HoB<sub>2</sub>C<sub>2</sub> [P4/mbm] by r²SCAN -> ω<sub>p</sub> (E ∥ a) 5.3 eV, plasma energy along the c axis 5.4 eV
Sc4NbRu5 [P4/mmm] by r²SCAN -> plasma frequency ω<sub>p</sub> 5.8 eV, root-mean-square Fermi velocity 0.65 ×10⁶ m/s, electron–phonon coupling-weighted log-average phonon energy ħω_log 19 meV, coupling-weighted RMS phonon energy 22 meV, Eliashberg function moment 2∫ω α²F(ω) dω 110 meV², energy below which phonons contribute 50% of the EPC constant λ 19 meV
YB [Cmcm] by r²SCAN -> plasma frequency ω<sub>p</sub> 4.5 eV, root-mean-square Fermi velocity 0.50 ×10⁶ m/s, N_↑(E<sub>F</sub>) + N_↓(E<sub>F</sub>) 0.59 per eV per atom, electron–phonon coupling constant λ 0.43, transport EPC parameter 0.46, phonon energy ħω where cumulative λ<sub>tr</sub>(ω) reaches λ<sub>tr</sub>/2 18 meV
BiPtTe [P2<sub>1</sub>3] by PBEsol+SOC -> plasma frequency ω<sub>p</sub> 3.7 eV, root-mean-square Fermi velocity 0.50 ×10⁶ m/s, electron–phonon coupling-weighted log-average phonon energy ħω_log 8.0 meV, coupling-weighted RMS phonon energy 10 meV, Eliashberg function moment 2∫ω α²F(ω) dω 62 meV², energy below which phonons contribute 50% of the EPC constant λ 7.4 meV
PdRhO<sub>2</sub> delafossite by r²SCAN -> plasma frequency ω<sub>p</sub> 3.4 eV, root-mean-square Fermi velocity 0.60 ×10⁶ m/s, N_↑(E<sub>F</sub>) + N_↓(E<sub>F</sub>) 0.14 per eV per atom, electron–phonon coupling constant λ 0.12, transport EPC parameter 0.14, phonon energy ħω where cumulative λ<sub>tr</sub>(ω) reaches λ<sub>tr</sub>/2 12 meV
Mg<sub>4</sub>AuIn<sub>2</sub> [I4/mmm] by PBEsol+SOC -> ω<sub>p</sub> (E ∥ a) 7.2 eV, plasma energy along the c axis 5.3 eV
ZrMoGe [Pnma] by r²SCAN -> ω<sub>p</sub> (E ∥ a) 3.3 eV, ħω_p,b 2.5 eV, plasma energy along the c axis 3.1 eV
LaIrGe [I4<sub>1</sub>md] by PBEsol+SOC -> plasma frequency ω<sub>p</sub> 2.3 eV, root-mean-square Fermi velocity 0.33 ×10⁶ m/s, N_↑(E<sub>F</sub>) + N_↓(E<sub>F</sub>) 0.40 per eV per atom, electron–phonon coupling constant λ 0.48, transport EPC parameter 0.48, phonon energy ħω where cumulative λ<sub>tr</sub>(ω) reaches λ<sub>tr</sub>/2 8.0 meV
CaIr2Si2 [I4/mmm] by r²SCAN -> ω<sub>p</sub> (E ∥ a) 4.2 eV, plasma energy along the c axis 5.2 eV
Sr<sub>3</sub>Pd<sub>4</sub>Ge<sub>4</sub> [Immm] by r²SCAN -> plasma frequency ω<sub>p</sub> 3.9 eV, root-mean-square Fermi velocity 0.54 ×10⁶ m/s, N_↑(E<sub>F</sub>) + N_↓(E<sub>F</sub>) 0.43 per eV per atom, electron–phonon coupling constant λ 0.49, transport EPC parameter 0.60, phonon energy ħω where cumulative λ<sub>tr</sub>(ω) reaches λ<sub>tr</sub>/2 9.0 meV
Nb<sub>2</sub>AuSn [I4/mmm] by r²SCAN -> plasma frequency ω<sub>p</sub> 4.6 eV, root-mean-square Fermi velocity 0.71 ×10⁶ m/s, N_↑(E<sub>F</sub>) + N_↓(E<sub>F</sub>) 0.30 per eV per atom, electron–phonon coupling constant λ 0.23, transport EPC parameter 0.24, phonon energy ħω where cumulative λ<sub>tr</sub>(ω) reaches λ<sub>tr</sub>/2 16 meV
ScRhSb [F-43m] by r²SCAN -> plasma frequency ω<sub>p</sub> 4.4 eV, root-mean-square Fermi velocity 0.42 ×10⁶ m/s, N_↑(E<sub>F</sub>) + N_↓(E<sub>F</sub>) 0.87 per eV per atom, electron–phonon coupling constant λ 0.48, transport EPC parameter 0.49, phonon energy ħω where cumulative λ<sub>tr</sub>(ω) reaches λ<sub>tr</sub>/2 17 meV
CaBi2 [Cmcm] by PBEsol+SOC -> ω<sub>p</sub> (E ∥ a) 3.9 eV, ħω_p,b 2.0 eV, plasma energy along the c axis 3.7 eV
NiAs-type IrSn by r²SCAN -> plasma frequency ω<sub>p</sub> 6.5 eV, root-mean-square Fermi velocity 0.92 ×10⁶ m/s, electron–phonon coupling-weighted log-average phonon energy ħω_log 9.7 meV, coupling-weighted RMS phonon energy 12 meV, Eliashberg function moment 2∫ω α²F(ω) dω 55 meV², energy below which phonons contribute 50% of the EPC constant λ 9.5 meV
MgCu2 [Fd-3m] by r²SCAN -> plasma frequency ω<sub>p</sub> 7.7 eV, root-mean-square Fermi velocity 0.93 ×10⁶ m/s, N_↑(E<sub>F</sub>) + N_↓(E<sub>F</sub>) 0.37 per eV per atom, electron–phonon coupling constant λ 0.25, transport EPC parameter 0.24, phonon energy ħω where cumulative λ<sub>tr</sub>(ω) reaches λ<sub>tr</sub>/2 18 meV
Cu3Au-type VIr<sub>3</sub> by r²SCAN -> plasma frequency ω<sub>p</sub> 5.6 eV, root-mean-square Fermi velocity 0.63 ×10⁶ m/s, N_↑(E<sub>F</sub>) + N_↓(E<sub>F</sub>) 0.42 per eV per atom, electron–phonon coupling constant λ 0.29, transport EPC parameter 0.31, phonon energy ħω where cumulative λ<sub>tr</sub>(ω) reaches λ<sub>tr</sub>/2 18 meV